Simulation summary

Within DFT (PBEsol), TaNb intermetallic in R-3m, No. 166 is found to have a volume of the unit cell (hexagonal axes) of 325.7 Å³ and a number of formula units Z of 9.